Calculated properties

When Ga₂Au₅Cu₄ [C2/m, #12] is calculated with r²SCAN, the field gradient Vzz (Ga) is -2.14 ×10²¹ V/m², the field gradient's asymmetry (Ga) is 0.70, the quadrupole coupling size (Ga) is 8.83 MHz and the highest NQR line (Ga) is 4.76 MHz.
When ZnNiBa₂ [R3m, #160] is calculated with r2SCAN+rVV10, the barrier to sliding is 0.65 meV/Å² and the barrier to sliding, at the harder gap if there are two is 0.65 meV/Å².
We ran PBEsol on Mg₄RbP₂As [P4/mmm, #123] (remark: without LO-TO splitting) and found that its highest zone-center phonon frequency is 346 cm-1.
We ran r2SCAN with spin–orbit coupling on AcBiPa2O8 [Pmmm] and found that its valence spin splitting is 0.00 meV, its valence spin splitting coefficient α is 0.00 eV Å, its conduction spin splitting is 0.00 meV and its conduction spin splitting coefficient α is 0.00 eV Å.